compound & space group & theory & remark & result \\
\hline
hexagonal Ti$_2$AlN (0001)/orthorhombic KAs (010) contact & - & r2SCAN+rVV10 with HSE06 band edges & this method failed a lab check: a barrier's change between two metals on one substrate & Schottky barrier height for electrons 1.05 eV; Schottky barrier height for holes 0.29 eV \\
Cs2Ag2PbF6 & C2/m & r²SCAN & - & energy spacing of the two uppermost valence bands 0.26 eV \\